LaAuIn2 (Cmcm) was studied in DFT (r2SCAN), where its ratio of absorption cross-section to particle volume for a small sphere suspended in water at wavelengths of 400 to 700 nm equals 14 μm²/μm³ and its ratio of absorption cross-section to particle volume for a small sphere suspended in water at wavelengths of 700 to 1350 nm equals 3.8 μm²/μm³.
V5Mo4Au (P4/mmm) was studied in DFT (r2SCAN), where its ratio of absorption cross-section to particle volume for a small sphere suspended in water at wavelengths of 400 to 700 nm equals 11 μm²/μm³ and its ratio of absorption cross-section to particle volume for a small sphere suspended in water at wavelengths of 700 to 1350 nm equals 3.2 μm²/μm³.
Pd3Y2 (Immm) was studied in DFT (r2SCAN), where its ratio of absorption cross-section to particle volume for a small sphere suspended in water at wavelengths of 400 to 700 nm equals 18 μm²/μm³ and its ratio of absorption cross-section to particle volume for a small sphere suspended in water at wavelengths of 700 to 1350 nm equals 7.5 μm²/μm³.
Er4Ge6Rh7 (Im-3m) was studied in DFT (r2SCAN), where its ratio of absorption cross-section to particle volume for a small sphere suspended in water at wavelengths of 400 to 700 nm equals 13 μm²/μm³ and its ratio of absorption cross-section to particle volume for a small sphere suspended in water at wavelengths of 700 to 1350 nm equals 4.1 μm²/μm³.
Within DFT (r2SCAN), Ga2PdSn (P21/m) is found to have a ratio of absorption cross-section to particle volume for a small sphere suspended in water at wavelengths of 400 to 700 nm of 9.6 μm²/μm³ and a ratio of absorption cross-section to particle volume for a small sphere suspended in water at wavelengths of 700 to 1350 nm of 2.7 μm²/μm³.
Pd3Sn (Pmmn) was studied in DFT (r2SCAN), where its ratio of absorption cross-section to particle volume for a small sphere suspended in water at wavelengths of 400 to 700 nm equals 22 μm²/μm³ and its ratio of absorption cross-section to particle volume for a small sphere suspended in water at wavelengths of 700 to 1350 nm equals 5.5 μm²/μm³.
CuGa (C2/m) was studied in DFT (r2SCAN), where its ratio of absorption cross-section to particle volume for a small sphere suspended in water at wavelengths of 400 to 700 nm equals 11 μm²/μm³ and its ratio of absorption cross-section to particle volume for a small sphere suspended in water at wavelengths of 700 to 1350 nm equals 3.6 μm²/μm³.
Within r2SCAN+rVV10, Y8GeAs3Te3 (R-3m) is found to have a ratio of absorption cross-section to particle volume for a small sphere suspended in water at wavelengths of 400 to 700 nm of 12 μm²/μm³ and a ratio of absorption cross-section to particle volume for a small sphere suspended in water at wavelengths of 700 to 1350 nm of 13 μm²/μm³.
SrZn3Al4 (P4/mmm) was studied in DFT (r2SCAN), where its ratio of absorption cross-section to particle volume for a small sphere suspended in water at wavelengths of 400 to 700 nm equals 9.7 μm²/μm³ and its ratio of absorption cross-section to particle volume for a small sphere suspended in water at wavelengths of 700 to 1350 nm equals 6.0 μm²/μm³.
Within DFT (r2SCAN), HfCrC (P-62m) is found to have a ratio of absorption cross-section to particle volume for a small sphere suspended in water at wavelengths of 400 to 700 nm of 11 μm²/μm³ and a ratio of absorption cross-section to particle volume for a small sphere suspended in water at wavelengths of 700 to 1350 nm of 3.0 μm²/μm³.
Nb4GaSnC2 (P-6m2) was studied in DFT (r2SCAN), where its ratio of absorption cross-section to particle volume for a small sphere suspended in water at wavelengths of 400 to 700 nm equals 13 μm²/μm³ and its ratio of absorption cross-section to particle volume for a small sphere suspended in water at wavelengths of 700 to 1350 nm equals 6.2 μm²/μm³.
Ca2Ir3ZnGa4 (P-4m2) was studied in DFT (r2SCAN), where its ratio of absorption cross-section to particle volume for a small sphere suspended in water at wavelengths of 400 to 700 nm equals 20 μm²/μm³ and its ratio of absorption cross-section to particle volume for a small sphere suspended in water at wavelengths of 700 to 1350 nm equals 4.3 μm²/μm³.
Within DFT (r2SCAN), GaN2SnZr4 (P-6m2) is found to have a ratio of absorption cross-section to particle volume for a small sphere suspended in water at wavelengths of 400 to 700 nm of 14 μm²/μm³ and a ratio of absorption cross-section to particle volume for a small sphere suspended in water at wavelengths of 700 to 1350 nm of 6.0 μm²/μm³.
Hf5Sb2Sn (I4/mcm) was studied in DFT (r2SCAN), where its ratio of absorption cross-section to particle volume for a small sphere suspended in water at wavelengths of 400 to 700 nm equals 15 μm²/μm³ and its ratio of absorption cross-section to particle volume for a small sphere suspended in water at wavelengths of 700 to 1350 nm equals 5.8 μm²/μm³.
Within DFT (r2SCAN), MoSbSn (Fddd) is found to have a ratio of absorption cross-section to particle volume for a small sphere suspended in water at wavelengths of 400 to 700 nm of 8.3 μm²/μm³ and a ratio of absorption cross-section to particle volume for a small sphere suspended in water at wavelengths of 700 to 1350 nm of 5.9 μm²/μm³.
Within DFT (r2SCAN), Ba3Mg7Zn2 (R-3m) is found to have a ratio of absorption cross-section to particle volume for a small sphere suspended in water at wavelengths of 400 to 700 nm of 22 μm²/μm³ and a ratio of absorption cross-section to particle volume for a small sphere suspended in water at wavelengths of 700 to 1350 nm of 5.1 μm²/μm³.
Within DFT (r2SCAN), MnNb2W (Fm-3m) is found to have a ratio of absorption cross-section to particle volume for a small sphere suspended in water at wavelengths of 400 to 700 nm of 12 μm²/μm³ and a ratio of absorption cross-section to particle volume for a small sphere suspended in water at wavelengths of 700 to 1350 nm of 2.9 μm²/μm³.
Within DFT (r2SCAN), AuCaSi (C2/m) is found to have a ratio of absorption cross-section to particle volume for a small sphere suspended in water at wavelengths of 400 to 700 nm of 17 μm²/μm³ and a ratio of absorption cross-section to particle volume for a small sphere suspended in water at wavelengths of 700 to 1350 nm of 6.1 μm²/μm³.
Sc2InS4 (Fd-3m) was studied in DFT (r2SCAN), where its ratio of absorption cross-section to particle volume for a small sphere suspended in water at wavelengths of 400 to 700 nm equals 4.1 μm²/μm³ and its ratio of absorption cross-section to particle volume for a small sphere suspended in water at wavelengths of 700 to 1350 nm equals 12 μm²/μm³.
Within DFT (r2SCAN), CrMoRh6 (P4/mmm) is found to have a ratio of absorption cross-section to particle volume for a small sphere suspended in water at wavelengths of 400 to 700 nm of 6.8 μm²/μm³ and a ratio of absorption cross-section to particle volume for a small sphere suspended in water at wavelengths of 700 to 1350 nm of 2.4 μm²/μm³.